Zr5S4Se6 [C2/m] | rev-vdW-DF2 (remark: doubtful) | mean electron mass 0.50 m_e
monoclinic cesium rubidium titanium telluride (CsRbTiTe₃) [C2/m] | r2SCAN+rVV10 | mean electron mass 3.30 m_e
orthorhombic Sr₃CaMnTi₃O₁₂ [Pma2] | r2SCAN+U | mean electron mass 0.68 m_e
monoclinic lanthanum titanium fluoride (LaTiF₇) [P2₁/c] | DFT-r2SCAN | mean electron mass 29.00 m_e
C12H8F2N2 [P21/c] | r2SCAN+rVV10 | mean electron mass 7.00 m_e
monoclinic cadmium mercury zinc selenide (Cd₃HgZn₂Se₆) [Cm] | DFT-HSE06 | mean electron mass 0.10 m_e
triclinic manganese iridium sulfide (Mn₂IrS₆) [P1̄] | r2SCAN+rVV10 | mean electron mass 1.90 m_e
triclinic C₄H₅N₃O₂ [P1], at 8 GPa | BLYP+D3 (remark: doubtful) | mean electron mass 2.15 m_e
rhombohedral RbTmSeS [R3m] | r2SCAN+rVV10 | mean electron mass 0.51 m_e
rhombohedral strontium manganese bromide (SrMn₃Br₈) [R3̄m] | r2SCAN+U+rVV10 | mean electron mass 2.10 m_e
monoclinic Cd₃Zn₂STe₄ [Cm], at 3 GPa | GLLB-SC | mean electron mass 0.11 m_e
triclinic titanium vanadium oxide (TiV₃O₈) [P1] | r2SCAN+U | mean electron mass 4.30 m_e
monoclinic Fr₂Tl₂I₃Br [Pm] | DFT-r2SCAN | mean electron mass 0.44 m_e
monoclinic sodium zinc oxide (Na₂ZnO₂) [P2₁/c] | DFT-r2SCAN | mean electron mass 0.34 m_e
monoclinic C₂H₁₂N₁₂O₄ [C2/c], at 4 GPa | rVV10 | mean electron mass 9.03 m_e
triclinic PbC₁₂N₄H₁₀Cl₂ [P1̄] | r2SCAN+rVV10 | mean electron mass 2.80 m_e
tetragonal In₂ZrCl₅F [I4mm] | r2SCAN+rVV10 | mean electron mass 1.80 m_e
monoclinic C₂H₈BrN [C2/m] | HSE06+D3 | mean electron mass 0.88 m_e
Cd2Al3InO8 [R-3m] | DFT-PBEsol | mean electron mass 0.26 m_e
CuMnO2 [P-1], +1% biaxial strain in the (001) plane | DFT-PBEsol | mean electron mass 0.84 m_e
orthorhombic Cs₂BaClI₃ [Immm] | BEEF-vdW | mean electron mass 0.40 m_e
HfSi2C3 [P3m1] | MS1 | mean electron mass 2.24 m_e
monoclinic Cu₂SiS₃ [Cc] | DFT-r2SCAN | mean electron mass 0.74 m_e
triclinic thallium calcium mercury fluoride (Tl₂CaHgF₆) [P1̄] | DFT-r2SCAN | mean electron mass 0.76 m_e
monoclinic Bi₂SSeTe [P2₁/m] | r2SCAN+D3(BJ) | mean electron mass 0.17 m_e
Sm(HSeO3)(SeO3)·2H2O [P212121] | r2SCAN+rVV10 | mean electron mass 3.60 m_e
tetragonal PbIF (lead fluoride iodide) [P4/nmm] | r2SCAN+rVV10 | mean electron mass 0.38 m_e
tetragonal silver aluminum iodide (AgAlI₄) [I4̄] | r2SCAN+rVV10 | mean electron mass 0.37 m_e
KZn2Cl5 [P21/m] | r2SCAN+rVV10 | mean electron mass 0.46 m_e
rhombohedral magnesium niobium oxide (Mg₃Nb₂O₈) [R3̄m] | r2SCAN+rVV10 (remark: doubtful) | mean electron mass 2.30 m_e
tetragonal BeZnGe₂As₄ [I4̄] | WC | mean electron mass 0.20 m_e
rhombohedral tin scandium telluride (SnSc₂Te₄) [R3̄m] | r2SCAN+rVV10 | mean electron mass 1.07 m_e